{"compound": "rhombohedral KPb2InBr6", "space_group": "R3, rhombohedral", "method": "r2SCAN+rVV10", "electron DOS effective mass [m_0]": 3.0, "effective density of states for electrons at room temperature [per cm³]": 1.3e+20, "E_CB2 − E_CB1 [eV]": 0.00, "effective mass (holes) [m_0]": 2.7, "density of states effective mass of holes [m_0]": 2.5, "effective density of states in the valence band at room temperature [per cm³]": 1e+20}
{"compound": "Ba3Al2O5Cl2", "space_group": "I213", "method": "r2SCAN", "electron DOS effective mass [m_0]": 0.41, "effective density of states for electrons at room temperature [per cm³]": 6.5e+18, "E_CB2 − E_CB1 [eV]": 0.33, "effective mass (holes) [m_0]": 18, "density of states effective mass of holes [m_0]": 25, "effective density of states in the valence band at room temperature [per cm³]": 3.2e+21}
{"compound": "C8H8Cu2N8", "space_group": "P21/c", "method": "r2SCAN+rVV10", "electron DOS effective mass [m_0]": 2.3, "effective density of states for electrons at room temperature [per cm³]": 8.7e+19, "E_CB2 − E_CB1 [eV]": 0.09, "effective mass (holes) [m_0]": 4.6, "density of states effective mass of holes [m_0]": 11, "effective density of states in the valence band at room temperature [per cm³]": 9.6e+20}
{"compound": "monoclinic CsIn5Br6", "space_group": "C2/m, monoclinic", "method": "r2SCAN+rVV10", "electron DOS effective mass [m_0]": 0.44, "effective density of states for electrons at room temperature [per cm³]": 7.3e+18, "E_CB2 − E_CB1 [eV]": 0.37, "effective mass (holes) [m_0]": 0.61, "density of states effective mass of holes [m_0]": 0.74, "effective density of states in the valence band at room temperature [per cm³]": 1.6e+19}
{"compound": "orthorhombic La2CuScS5", "space_group": "Pnma, orthorhombic", "method": "r2SCAN", "electron DOS effective mass [m_0]": 0.67, "effective density of states for electrons at room temperature [per cm³]": 1.4e+19, "E_CB2 − E_CB1 [eV]": 0.27, "effective mass (holes) [m_0]": 2.1, "density of states effective mass of holes [m_0]": 1.8, "effective density of states in the valence band at room temperature [per cm³]": 5.9e+19}
{"compound": "C5H7O2Tl", "space_group": "Iba2", "method": "r2SCAN+rVV10", "electron DOS effective mass [m_0]": 2.8, "effective density of states for electrons at room temperature [per cm³]": 1.2e+20, "E_CB2 − E_CB1 [eV]": 0.07, "effective mass (holes) [m_0]": 9.0, "density of states effective mass of holes [m_0]": 13, "effective density of states in the valence band at room temperature [per cm³]": 1.2e+21}
{"compound": "CaMn(PO4)2", "space_group": "C2/m", "method": "r2SCAN+U", "electron DOS effective mass [m_0]": 13, "effective density of states for electrons at room temperature [per cm³]": 1.2e+21, "E(next same-spin CB) − E(lowest CB) [eV]": 0.32, "effective mass (holes) [m_0]": 2.5, "density of states effective mass of holes [m_0]": 3.7, "effective density of states in the valence band at room temperature [per cm³]": 1.8e+20}
{"compound": "SrCoOSe", "space_group": "P63mc", "method": "r2SCAN", "electron DOS effective mass [m_0]": 6.9, "effective density of states for electrons at room temperature [per cm³]": 4.5e+20, "E(next same-spin CB) − E(lowest CB) [eV]": 0.00, "effective mass (holes) [m_0]": 5.4, "density of states effective mass of holes [m_0]": 8.3, "effective density of states in the valence band at room temperature [per cm³]": 6e+20}
{"compound": "TiNbI6", "space_group": "C2/m", "method": "r2SCAN+U+rVV10", "electron DOS effective mass [m_0]": 1.9, "effective density of states for electrons at room temperature [per cm³]": 6.5e+19, "E(next same-spin CB) − E(lowest CB) [eV]": 0.00, "energy separation to the opposite-spin conduction band minimum [eV]": 0.29, "effective mass (holes) [m_0]": 0.90, "density of states effective mass of holes [m_0]": 2.0}
{"compound": "orthorhombic RbHgBrCl2", "space_group": "Cmcm, orthorhombic", "method": "r2SCAN+rVV10", "electron DOS effective mass [m_0]": 0.49, "effective density of states for electrons at room temperature [per cm³]": 8.5e+18, "E_CB2 − E_CB1 [eV]": 1.49, "effective mass (holes) [m_0]": 1.3, "density of states effective mass of holes [m_0]": 1.8, "effective density of states in the valence band at room temperature [per cm³]": 5.9e+19}
{"compound": "hexagonal NaLiCO3", "space_group": "P-6, hexagonal", "method": "r2SCAN", "electron DOS effective mass [m_0]": 0.68, "effective density of states for electrons at room temperature [per cm³]": 1.4e+19, "E_CB2 − E_CB1 [eV]": 0.47, "effective mass (holes) [m_0]": 12, "density of states effective mass of holes [m_0]": 9.4, "effective density of states in the valence band at room temperature [per cm³]": 7.2e+20}
{"compound": "rhombohedral MgMn2(BO3)2", "space_group": "R3, rhombohedral", "method": "r2SCAN+U", "electron DOS effective mass [m_0]": 0.31, "effective density of states for electrons at room temperature [per cm³]": 4.4e+18, "E(next same-spin CB) − E(lowest CB) [eV]": 1.52, "energy separation to the opposite-spin conduction band minimum [eV]": 0.27, "effective mass (holes) [m_0]": 5.5, "density of states effective mass of holes [m_0]": 7.7}
{"compound": "monoclinic SrSnS2", "space_group": "Cm, monoclinic", "method": "r2SCAN+rVV10", "electron DOS effective mass [m_0]": 0.41, "effective density of states for electrons at room temperature [per cm³]": 6.7e+18, "E_CB2 − E_CB1 [eV]": 0.67, "effective mass (holes) [m_0]": 0.18, "density of states effective mass of holes [m_0]": 0.29, "effective density of states in the valence band at room temperature [per cm³]": 3.9e+18}
{"compound": "orthorhombic MnCO3", "space_group": "Pnma, orthorhombic", "method": "r2SCAN+U", "electron DOS effective mass [m_0]": 2.0, "effective density of states for electrons at room temperature [per cm³]": 7.3e+19, "E(next same-spin CB) − E(lowest CB) [eV]": 0.09, "effective mass (holes) [m_0]": 2.4, "density of states effective mass of holes [m_0]": 2.4, "effective density of states in the valence band at room temperature [per cm³]": 9.3e+19}
{"compound": "orthorhombic RbCeZnSe3", "space_group": "Cmcm, orthorhombic", "method": "r2SCAN+rVV10", "electron DOS effective mass [m_0]": 11, "effective density of states for electrons at room temperature [per cm³]": 8.6e+20, "E(next same-spin CB) − E(lowest CB) [eV]": 0.00, "energy separation to the opposite-spin conduction band minimum [eV]": 0.12, "density of states effective mass of holes [m_0]": 18, "effective density of states in the valence band at room temperature [per cm³]": 1.9e+21}
{"compound": "monoclinic RbTlSiS3", "space_group": "C2/m, monoclinic", "method": "r2SCAN+rVV10", "electron DOS effective mass [m_0]": 1.5, "effective density of states for electrons at room temperature [per cm³]": 4.8e+19, "E_CB2 − E_CB1 [eV]": 1.00, "effective mass (holes) [m_0]": 1.1, "density of states effective mass of holes [m_0]": 2.2, "effective density of states in the valence band at room temperature [per cm³]": 8.2e+19}
{"compound": "triclinic Ni2V3W(PO4)6", "space_group": "P1, triclinic", "method": "r2SCAN+U", "electron DOS effective mass [m_0]": 14, "effective density of states for electrons at room temperature [per cm³]": 1.3e+21, "E(next same-spin CB) − E(lowest CB) [eV]": 0.00, "energy separation to the opposite-spin conduction band minimum [eV]": 0.11, "effective mass (holes) [m_0]": 19, "density of states effective mass of holes [m_0]": 8.1}
{"compound": "monoclinic KAgYBr5", "space_group": "C2/c, monoclinic", "method": "r2SCAN+rVV10", "electron DOS effective mass [m_0]": 0.75, "effective density of states for electrons at room temperature [per cm³]": 1.6e+19, "E_CB2 − E_CB1 [eV]": 0.25, "effective mass (holes) [m_0]": 3.2, "density of states effective mass of holes [m_0]": 2.7, "effective density of states in the valence band at room temperature [per cm³]": 1.1e+20}
{"compound": "tetragonal Ir4Ge5", "space_group": "P-4c2, tetragonal", "method": "r2SCAN", "electron DOS effective mass [m_0]": 0.67, "effective density of states for electrons at room temperature [per cm³]": 1.4e+19, "E_CB2 − E_CB1 [eV]": 0.08, "effective mass (holes) [m_0]": 0.31, "density of states effective mass of holes [m_0]": 1.2, "effective density of states in the valence band at room temperature [per cm³]": 3.3e+19}
{"compound": "rhombohedral Ba2AlTaO6", "space_group": "R-3m, rhombohedral", "method": "r2SCAN", "electron DOS effective mass [m_0]": 0.99, "effective density of states for electrons at room temperature [per cm³]": 2.5e+19, "E_CB2 − E_CB1 [eV]": 0.26, "effective mass (holes) [m_0]": 3.2, "density of states effective mass of holes [m_0]": 3.0, "effective density of states in the valence band at room temperature [per cm³]": 1.3e+20}
{"compound": "Al4TiO8", "space_group": "C2/m", "method": "r2SCAN", "electron DOS effective mass [m_0]": 6.8, "effective density of states for electrons at room temperature [per cm³]": 4.5e+20, "E_CB2 − E_CB1 [eV]": 0.90, "effective mass (holes) [m_0]": 5.9, "density of states effective mass of holes [m_0]": 7.7, "effective density of states in the valence band at room temperature [per cm³]": 5.4e+20}
{"compound": "Fe2O2(TeO3)", "space_group": "P21/c", "method": "r2SCAN+U", "electron DOS effective mass [m_0]": 10, "effective density of states for electrons at room temperature [per cm³]": 8.5e+20, "E(next same-spin CB) − E(lowest CB) [eV]": 0.00, "effective mass (holes) [m_0]": 6.6, "density of states effective mass of holes [m_0]": 6.3, "effective density of states in the valence band at room temperature [per cm³]": 3.9e+20}
{"compound": "triclinic NaAlSn2F8", "space_group": "P-1, triclinic", "method": "r2SCAN", "electron DOS effective mass [m_0]": 1.6, "effective density of states for electrons at room temperature [per cm³]": 5.2e+19, "E_CB2 − E_CB1 [eV]": 0.34, "effective mass (holes) [m_0]": 5.1, "density of states effective mass of holes [m_0]": 11, "effective density of states in the valence band at room temperature [per cm³]": 8.9e+20}
{"compound": "monoclinic CrTa2O5N", "space_group": "C2/m, monoclinic", "method": "r2SCAN+U", "electron DOS effective mass [m_0]": 1.7, "effective density of states for electrons at room temperature [per cm³]": 5.5e+19, "E(next same-spin CB) − E(lowest CB) [eV]": 0.15, "effective mass (holes) [m_0]": 8.0, "density of states effective mass of holes [m_0]": 6.0, "effective density of states in the valence band at room temperature [per cm³]": 3.7e+20}
{"compound": "orthorhombic Rb2KAgCl4", "space_group": "Cmcm, orthorhombic", "method": "r2SCAN+rVV10", "electron DOS effective mass [m_0]": 0.53, "effective density of states for electrons at room temperature [per cm³]": 9.8e+18, "E_CB2 − E_CB1 [eV]": 0.25, "effective mass (holes) [m_0]": 7.4, "density of states effective mass of holes [m_0]": 8.7, "effective density of states in the valence band at room temperature [per cm³]": 6.5e+20}
{"compound": "rhombohedral Pb2NiPdO6", "space_group": "R3, rhombohedral", "method": "r2SCAN+U", "electron DOS effective mass [m_0]": 4.3, "effective density of states for electrons at room temperature [per cm³]": 2.2e+20, "E(next same-spin CB) − E(lowest CB) [eV]": 0.08, "effective mass (holes) [m_0]": 2.7, "density of states effective mass of holes [m_0]": 9.2, "effective density of states in the valence band at room temperature [per cm³]": 7e+20}
{"compound": "tetragonal RaLaNiRuO6", "space_group": "I-4, tetragonal", "method": "r2SCAN+U", "electron DOS effective mass [m_0]": 11, "effective density of states for electrons at room temperature [per cm³]": 8.8e+20, "E(next same-spin CB) − E(lowest CB) [eV]": 0.06, "effective mass (holes) [m_0]": 3.5, "density of states effective mass of holes [m_0]": 3.0, "effective density of states in the valence band at room temperature [per cm³]": 1.3e+20}
{"compound": "rhombohedral LiAuF6", "space_group": "R-3, rhombohedral", "method": "r2SCAN", "electron DOS effective mass [m_0]": 27, "effective density of states for electrons at room temperature [per cm³]": 3.5e+21, "E_CB2 − E_CB1 [eV]": 0.00, "effective mass (holes) [m_0]": 3.8, "density of states effective mass of holes [m_0]": 9.1, "effective density of states in the valence band at room temperature [per cm³]": 6.9e+20}
{"compound": "orthorhombic Ag2RhF5", "space_group": "Cmcm, orthorhombic", "method": "r2SCAN", "electron DOS effective mass [m_0]": 1.6, "effective density of states for electrons at room temperature [per cm³]": 5.1e+19, "E_CB2 − E_CB1 [eV]": 0.00, "effective mass (holes) [m_0]": 7.0, "density of states effective mass of holes [m_0]": 21, "effective density of states in the valence band at room temperature [per cm³]": 2.4e+21}
{"compound": "triclinic K2MnInCl6", "space_group": "P-1, triclinic", "method": "r2SCAN+U+rVV10", "electron DOS effective mass [m_0]": 1.1, "effective density of states for electrons at room temperature [per cm³]": 3e+19, "E(next same-spin CB) − E(lowest CB) [eV]": 0.03, "effective mass (holes) [m_0]": 3.8, "density of states effective mass of holes [m_0]": 4.1, "effective density of states in the valence band at room temperature [per cm³]": 2.1e+20}
{"compound": "orthorhombic Cu2ZnSnSe2S2", "space_group": "Fmm2, orthorhombic", "method": "r2SCAN", "electron DOS effective mass [m_0]": 0.073, "effective density of states for electrons at room temperature [per cm³]": 5e+17, "E_CB2 − E_CB1 [eV]": 1.71, "effective mass (holes) [m_0]": 0.56, "density of states effective mass of holes [m_0]": 1.0, "effective density of states in the valence band at room temperature [per cm³]": 2.5e+19}
{"compound": "orthorhombic YCuOS", "space_group": "Pmmn, orthorhombic", "method": "r2SCAN", "electron DOS effective mass [m_0]": 0.32, "effective density of states for electrons at room temperature [per cm³]": 4.6e+18, "E_CB2 − E_CB1 [eV]": 0.35, "effective mass (holes) [m_0]": 1.3, "density of states effective mass of holes [m_0]": 3.5, "effective density of states in the valence band at room temperature [per cm³]": 1.7e+20}